Calculated properties

AlTiPt₂ (space group Pmmn)
functional: r2SCAN
ρλ along the worst axis: 22.2 ×10⁻¹⁶ Ω m²

Ga₂Pd₂YLa (space group P-3m1)
functional: r2SCAN
single-crystal elastic constant C11: 145 GPa
single-crystal elastic constant C12: 97.9 GPa
single-crystal elastic constant C13: 67.4 GPa
single-crystal elastic constant C33: 74.4 GPa
single-crystal elastic constant C44: 14.4 GPa
single-crystal elastic constant C14: 4.1 GPa

SnHg₂Cl₂ (space group R-3m)
functional: r2SCAN+rVV10
EFG V_zz (Sn): 3.51 ×10²¹ V/m²
asymmetry parameter η of the Sn EFG tensor: 0.00
EFG V_zz (Cl): -0.98 ×10²¹ V/m²
asymmetry parameter η of the Cl EFG tensor: 0.00
magnitude of e²qQ/h at the Cl site: 1.94 MHz
max. NQR freq. (Cl): 0.971 MHz

Mn₄Zr₃Ge₄ (space group Immm)
functional: r2SCAN
Ge 4p orbital occupancy per atom: 3.3
barycentre of the filled part of the Ge 4p band referenced to the Fermi energy: -3.50 eV

L10 AuAg (space group P4/mmm)
functional: r2SCAN
EFG V_zz (Ag): -2.46 ×10²¹ V/m²
asymmetry parameter η of the Ag EFG tensor: 0.00

KInO2 (space group P63/mmc)
functional: MACE-MPA-0 (machine-learned potential)
remark: without LO-TO splitting
top zone-centre optical mode: 482 cm^-1

C₁₈H₁₆Cl₄N₂O₂ (space group P-1)
functional: r2SCAN+rVV10
avg. Bader charge (C): 0.17 e
avg. Bader charge (H): 0.12 e
avg. Bader charge (O): -1.20 e
avg. Bader charge (N): -0.85 e
avg. Bader charge (Cl): -0.23 e

Hg₇Se₄Te₃ (space group R3m), on the lattice of Pb7Se4Te3
functional: PBEsol
D(E) averaged from about 0.4 eV below to about 0.4 eV above E_F: 0.121 states/eV per atom

Ti2CuN (space group Cmcm)
functional: r2SCAN
magnitude of e²qQ/h at the N site: 0.034 MHz
max. NQR freq. (N): 0.027 MHz

BeCd₂SeTe₂ (space group P3m1)
functional: r2SCAN
lowest q = 0 optical phonon frequency ν_opt (minus sign if imaginary): 27.07 cm^-1
average lattice thermal conductivity at 300 K: 4.271 W m⁻¹ K⁻¹
κ_lat ⊥ c at 300 K: 4.514 W m⁻¹ K⁻¹
average lattice thermal conductivity of the isotopically pure crystal at 300 K: 4.355 W m⁻¹ K⁻¹

MgAgYTe₃ (space group P2₁/m)
functional: r2SCAN+rVV10
E_hull: 47 meV/atom
energy of cohesion: 3.83 eV/atom
ρ: 6.16 g cm⁻³
formation energy with SOC: -1.010 eV/atom

cubic HfCs₂Br₆
functional: r2SCAN
lowest q = 0 optical phonon frequency ν_opt (minus sign if imaginary): 31.47 cm^-1

Mo₂RbCs₃O₈ (space group P-3m1)
functional: r2SCAN
mean Bader basin volume V_Bader of Cs: 36.8 Å3
mean Bader basin volume V_Bader of Rb: 24.8 Å3
mean Bader basin volume V_Bader of Mo: 11.4 Å3
mean Bader basin volume V_Bader of O: 19.8 Å3

GaZn₂Pd₄Zr (space group P4/mmm)
functional: r2SCAN
plasma frequency: 5.26 eV
root-mean-square Fermi velocity: 6.04 ×10⁵ m/s
bulk resistivity × electron mean free path: 11.7 ×10⁻¹⁶ Ω m²
lowest plasma frequency ω_p: 4.01 eV
largest intraband plasma frequency: 5.79 eV
resistivity–mean free path product along the best axis: 10.1 ×10⁻¹⁶ Ω m²

ordered AgGa₀.₂₅Al₁.₇₅ (space group P-3m1)
functional: r2SCAN
width of the hyperbolic frequency range: 0.00 eV
absorptive part ε_2 of the interband dielectric function averaged from 800 to 2500 nm: 80

Pb₃TeO₆ (space group R-3)
functional: HSE06
calculated band gap: 3.17 eV

ordered ScMg₀.₂Zn₀.₈ (space group P4/mmm)
functional: r2SCAN
avg. Bader charge (Sc): 1.36 e
avg. Bader charge (Mg): -0.34 e
avg. Bader charge (Zn): -1.61 e

La4RuSn3 (space group Pmm2)
functional: r2SCAN
La 5d PDOS at E_F (states/eV/La atom): 0.70
La 4f PDOS at E_F (states/eV/La atom): 0.062
Ru 4d PDOS at E_F (states/eV/Ru atom): 0.26
Sn 5s PDOS at E_F (states/eV/Sn atom): 0.016
Sn 5p PDOS at E_F (states/eV/Sn atom): 0.28

C₁₄H₈Se₂ (space group P2₁/c), -1% biaxial strain in the (100) plane
functional: rVV10
conduction-band effective mass: 2.06 m_e

AuY₂Te (space group Cmcm)
functional: r2SCAN+rVV10
bulk modulus B_0: 75 GPa

TaLaO₄ (space group P-4m2)
functional: r2SCAN
E_f: -3.21 eV/atom

VCr₂O₆ (space group Pbcn)
functional: r2SCAN+U
avg. Bader charge (Cr): 2.01 e
avg. Bader charge (V): 2.38 e
avg. Bader charge (O): -1.07 e

PdCoSe₄ (space group P2₁/c)
functional: r2SCAN
Co 3d orbital occupancy per atom: 7.7
barycentre of the filled part of the Co 3d band referenced to the Fermi energy: -2.05 eV
Pd 4d orbital occupancy per atom: 9.0
barycentre of the filled part of the Pd 4d band referenced to the Fermi energy: -3.60 eV
Se 4p orbital occupancy per atom: 4.3
barycentre of the filled part of the Se 4p band referenced to the Fermi energy: -4.46 eV

Pr3Al4AmO12 (space group C2)
functional: r2SCAN
hole eff. mass (b direction): 1.3 m_e
m* of holes at 5° from the a-axis: 5.0 m_e
hole effective mass at 5° from the c* axis: 31 m_e

NpHgCl₃ (space group P-1)
functional: r2SCAN+rVV10
calculated minimum direct band gap: 1.85 eV
calculated band-gap energy (incl. SOC): 1.60 eV

C₂H₆S₂ (space group P2₁2₁2₁)
functional: HSE06+BSE
E_b^exc of the direct-exciton ground state: 2.129 eV
energy of the first bright exciton: 4.471 eV
real part of the complex refractive index at 589 nm with excitonic effects: 1.865

V₅Se₄ (space group C2/m), dilute solid solution of silicon
functional: r2SCAN
remark: it replaces Se; with a chemical potential of -2.12 eV for the replaced atom
heat of solution with respect to the pure elemental solute: 0.16 eV

Be(OH)2 (space group P212121)
functional: r2SCAN
single-axis rms displacement u_rms (Be, 0 K): 0.061 Å
single-axis rms displacement u_rms (O, 0 K): 0.059 Å
single-axis rms displacement u_rms (H, 0 K): 0.128 Å

InSnSb (space group F-43m), on the lattice of AgSnSb
functional: HSE06
lowest q = 0 optical phonon frequency ν_opt (minus sign if imaginary): 115.0 cm^-1

La₈As₃TeSe₄ (space group R-3m)
functional: r2SCAN+rVV10
imaginary part of the interband dielectric function at 3 eV: 4.5
imaginary part of the interband dielectric function at 5 eV: 8.1

SrRhSb (space group Pnma)
functional: r2SCAN
width of the hyperbolic frequency range: 0.00 eV
absorptive part ε_2 of the interband dielectric function averaged from 800 to 2500 nm: 28

Ga₄Mg₅Ge (space group P4/mmm)
functional: r2SCAN
shear modulus μ: 24.2 GPa
E-modulus: 63.2 GPa
negative ratio of transverse to axial strain: 0.31
ρ: 4.24 g cm⁻³
B: 54.6 GPa
universal elastic anisotropy (A_U): 0.11